Sr2Sc3Bi4 [P21/c] was studied in r2SCAN+rVV10, where its D(E$_F$) equals 0.45 per eV per atom.
C34H26Co2N8O10 [P-1] was studied in r2SCAN+rVV10, where its shortest O–H distance equals 0.97 Å, its shortest C–H distance equals 1.07 Å, its shortest C–O distance equals 1.24 Å, its shortest C–N distance equals 1.32 Å, its d$_{NN}$(C–C) equals 1.36 Å and its shortest Co–O distance equals 1.93 Å.
Within r2SCAN+U, FeAl$_2$SnO$_6$ [P1] is found to have an average spin moment m$_s$ per Fe site including the moments it induces of 4 Bohr magnetons.
Hf$_4$CoGa$_3$ [Pmm2] was studied in DFT (r2SCAN), where its Fermi-level DOS projected onto Hf 5d orbitals (per eV per Hf atom) equals 0.74, its Fermi-level DOS projected onto Co 3d orbitals (per eV per Co atom) equals 0.43, its Fermi-level DOS projected onto Ga 4s orbitals (per eV per Ga atom) equals 0.008 and its Fermi-level DOS projected onto Ga 4p orbitals (per eV per Ga atom) equals 0.21.